{"compound": "Ag3GaAl", "space_group": "Cmcm", "method": "r2SCAN", "E_above_hull [meV/atom]": 81, "cohesion energy [eV atom⁻¹]": 2.98, "D(EF) [per eV per atom]": 0.24, "bare Sommerfeld coefficient [mJ/(mol K²)]": 2.85, "D_calc [g/cm3]": 8.29}
{"compound": "tetragonal Ta4Pt5Pd", "space_group": "P4/mmm, no. 123", "system": "uniaxial strain ∥ [100]: +1.5%", "method": "PBEsol+DMFT", "remark": "doubtful: the k-mesh, or the interpolation on it, may be too coarse", "Sommerfeld coefficient [mJ/(mol K²)]": 16.60}
{"compound": "trigonal BaSrAg2As2", "space_group": "P-3m1, no. 164", "method": "PBEsol", "lowest zone-center optical phonon frequency (negative if imaginary) [cm⁻¹]": 58.91, "orientation-averaged linear thermal expansion coefficient αL(300 K) [10⁻⁶/K]": 14.71, "basal-plane linear expansion coefficient α⊥ at 300 K [10⁻⁶/K]": 13.75, "CTE ∥ c at 300 K [10⁻⁶/K]": 16.62, "overall Grueneisen parameter (T = 300 K)": 1.422, "heat capacity at constant pressure (300 K) [J/(mol K)]": 148.50}
{"compound": "orthorhombic Hf3Mo2Pd", "space_group": "Cmmm, no. 65", "method": "r2SCAN", "E_above_hull [meV/atom]": 69, "cohesion energy [eV atom⁻¹]": 6.02, "D(EF) [per eV per atom]": 1.01, "bare Sommerfeld coefficient [mJ/(mol K²)]": 14.28, "D_calc [g/cm3]": 12.8, "heat of formation with spin-orbit effects included [eV atom⁻¹]": -0.280}